First-principles data

With r²SCAN, we obtain for LaIr6Ge4 (space group P-6m2) an electronic DOS at the Fermi energy of 0.32 per eV per atom. Calculations on SrVTeO₆ (space group P3̄1c, No. 163) with r²SCAN yield a magnetic moment per atom of 0.0 Bohr magnetons per atom.